Simulation summary

We ran r2SCAN+rVV10 on KLi2Al3AsP3 (Imm2) and found that its magnetic moment is 0.00 μB/formula unit. When vacancy-ordered double perovskite Cs₂TiCl₆ is calculated with r2SCAN+rVV10, the magnetic moment is 0.00 μB/formula unit. We ran r2SCAN+rVV10 on Hf5Ge3C (P63/mcm) and found that its magnetic moment is 0.00 μB/formula unit. When Ca₃Pt₂Ge₃ (Cmcm, no. 63) is calculated with DFT (r2SCAN), the magnetic moment is 0.00 μB/formula unit. When Li₅V₄O₉ (P1, no. 1) is calculated with r2SCAN+U (remark: the magnetic order is undecided), the magnetic moment is 0.00 μB/formula unit. When Ni₃Fe₂Ti(PO₄)₆ (R3, no. 146) is calculated with r2SCAN+U, the magnetic moment is 0.00 μB/formula unit. When Y₇Al₂₄VO₄₈ (P1, no. 1) is calculated with DFT (r2SCAN) (remark: the magnetic order is undecided), the magnetic moment is 2.00 μB/formula unit. We ran hybrid DFT (HSE06) on Pb₃MoO₆ (Cmc2₁, no. 36) and found that its magnetic moment is 0.00 μB/formula unit. When La₆Rh₂N (P2₁/c, no. 14) is calculated with DFT (r2SCAN), the magnetic moment is 0.74 μB/formula unit. We ran r2SCAN+U on K₃Co₄O₈ (P4mm, no. 99) and found that its magnetic moment is 0.20 μB/formula unit. We ran GAM on Co₄Pt (Immm, no. 71) (remark: another spin order may be lower) and found that its magnetic moment is 7.87 μB/formula unit. We ran MS1 on Gd₂Rh₆BC (Fm-3m, no. 225) (remark: another spin order may be lower) and found that its magnetic moment is 13.53 μB/formula unit. When Mg₂Ti₃ (P4/nmm, no. 129) is calculated with DFT (r2SCAN), the magnetic moment is 0.00 μB/formula unit. We ran r2SCAN+rVV10 on Cs₂Pd₃Se₄ (Fmmm, no. 69) and found that its magnetic moment is 0.00 μB/formula unit. When VMnSe₂ (P-4m2, no. 115) is calculated with rVV10+SOC, the magnetic moment is 0.00 μB/formula unit. When URuSi (Pnma, no. 62) is calculated with DFT (r2SCAN), the magnetic moment is 0.00 μB/formula unit. When BaGa₂GeTe₅ (P-1, no. 2) is calculated with DFT (r2SCAN), the magnetic moment is 0.00 μB/formula unit. We ran DFT (r2SCAN) on Al₂Zr₅N₇ (P3m1, no. 156) and found that its magnetic moment is 0.00 μB/formula unit. When VCrNi₆ (Pmm2, no. 25) is calculated with DFT (r2SCAN), the magnetic moment is 0.00 μB/formula unit. When CrS2 (I-42d) is calculated with DFT (LDA), the magnetic moment is 1.72 μB/formula unit. We ran HISS on CaMnCr4Se8 (F-43m) (remark: another spin order may be lower) and found that its magnetic moment is 17.00 μB/formula unit. We ran r2SCAN+U on SrLa2MnO6 (C2) and found that its magnetic moment is 0.00 μB/formula unit. When TiV3O6 (R3) is calculated with DFT (PBEsol) (remark: other calculations of this phase find no net moment), the magnetic moment is 3.58 μB/formula unit. We ran DFT (r2SCAN) on W₂Mn₃B₅ (Amm2, no. 38) and found that its magnetic moment is 2.27 μB/formula unit.